First-principles data

TcSrH$_{9}$ in P6$_{3}$/mmc | HSE | calculated E$_{gap}$ 4.29 eV
Ga$_{4}$BaO$_{7}$ in P6$_{3}$/m | HSE | calculated E$_{gap}$ 4.89 eV
anti-Ruddlesden-Popper Bi$_{2}$Ba$_{4}$O | HSE | calculated E$_{gap}$ 1.06 eV
In$_{2}$Zn$_{2}$S$_{5}$ in R3m, sheet, 1-layer slab | rev-vdW-DF2 | calculated E$_{gap}$ 0.00 eV [measured: bulk In2Zn2S5 (IIIa, R3m): band gap 2.7 eV (300 K, direct, E perpendicular to c, absorption)]
MoTi$_{3}$C$_{3}$N in R3m | HSE | calculated E$_{gap}$ 0.00 eV
Cu$_{2}$SiSe$_{3}$ in Imm2, (010) slab, 11.5 Å thin film | r²SCAN+D3(BJ)-ATM (remark: doubtful: the gap is so narrow that the bands may be crossed or inverted) | calculated E$_{gap}$ 0.11 eV
Mg4TeSe3 in R3m | HSE | calculated E$_{gap}$ 2.46 eV
Sc$_{2}$Tl$_{2}$As$_{2}$O in I4/mmm, same cell size and shape as K$_{2}$Sc$_{2}$As$_{2}$O | HSE | calculated E$_{gap}$ 0.00 eV
SnPb$_{3}$S$_{2}$Se$_{2}$ in Pmm2 | HSEsol | calculated E$_{gap}$ 0.29 eV
CdP2 in Pna21, -0.5% uniaxial strain along [010] | HSE | calculated E$_{gap}$ 2.10 eV [measured: unstrained CdP2 (phase not stated): band gap 2.02 eV]
AgSc$_{3}$Mg$_{4}$ in P4/mmm, (110) slab, 12.3 Å thin film | HSE | calculated E$_{gap}$ 0.00 eV
CuLi$_{4}$AsBrCl in Imm2 | HSE | calculated E$_{gap}$ 1.94 eV